First-principles data

When Heusler FeCo2In (space group No. 225) is calculated with MACE-MPA-0 (machine-learned potential), the cell volume is 213.8 Å³ and the number of formula units Z is 4.
When ordered ZnS0.375Se0.375Te0.25 (space group No. 156) is calculated with LDA, the unit cell volume is 347.1 Å³ and the number of atoms in the cell is 16.
We ran LDA on CsBrCl2 (space group P63/mmc) and found that its unit cell volume is 366.5 Å³ and its number of formula units Z is 2.
When InGaAl4Sb6 (space group P3m1) is calculated with PET-OMat-S (machine-learned potential), the unit cell volume (Z = 1) is 374.2 Å³.